Simulation summary

| Formula | Symmetry | Functional | Phonon entropy at 50 K [J/(mol K)] | Phonon entropy at 100 K [J/(mol K)] | Phonon entropy at 200 K [J/(mol K)] | Phonon entropy at 298 K [J/(mol K)] | Phonon entropy at 600 K [J/(mol K)] | Phonon entropy at 1000 K [J/(mol K)] | experimental value |
|---|---|---|---|---|---|---|---|---|---|
| NASICON-type RbHf2P3O12 | - | DFT-r2SCAN | 38 | 110 | 241 | 349 | 594 | 803 | - |
| Ta2Nd2O7Cl2 | No. 12 | DFT-r2SCAN | 20 | 77 | 195 | 291 | 491 | 651 | - |
| LiAl2(OH)6Cl layered double hydroxide | - | r²SCAN+rVV10 | 11 | 40 | 114 | 189 | 376 | 541 | - |
| 6H-perovskite Ru2MgBa3O9 | - | DFT-r2SCAN | 27 | 96 | 231 | 340 | 572 | 754 | - |
| La2BaSe4 | No. 122 | r²SCAN+rVV10 | 39.2 | 115.5 | 221.9 | 288.4 | 408.8 | 497.7 | - |
| Ru3HfBa4O12 | No. 166 | DFT-r2SCAN | 46 | 144 | 330 | 480 | 790 | 1036 | - |
| VHfBa2O6 | No. 139 | r²SCAN+U | 15 | 60 | 153 | 228 | 384 | 507 | - |
| Hf6N | P-31m | DFT-r2SCAN | 29.4 | 95.2 | 189.0 | 251.3 | 368.2 | 456.4 | - |
| cobalt(II) fluoride (CoF2) | No. 136 | r²SCAN+U | 4.2 | 17.7 | 47.1 | 70.8 | 118.8 | 156.0 | standard entropy 19.59 cal/(mol K) (rutile, 298 K) |
| YMoO3 | Pnma | r²SCAN+U | 7.0 | 26.0 | 67.5 | 103.5 | 180.0 | 241.0 | - |
| EuGe3 | No. 194 | DFT-r2SCAN | 27.2 | 72.0 | 132.4 | 170.8 | 239.2 | 290.0 | - |
| antifluorite magnesium plumbide (Mg2Pb) | - | DFT-r2SCAN | 16.2 | 42.3 | 83.7 | 111.3 | 162.0 | 200.1 | standard entropy 119.3 J/(mol K) (298 K) |